La5Pb4 (space group C2/m) was studied in r2SCAN meta-GGA, where its unit cell volume equals 617.8 Å³ and its number of atoms in the cell equals 18.

Within r2SCAN meta-GGA, Nb₂SiS (space group No. 25) is found to have a unit cell volume (4 atoms) of 65.20 Å³.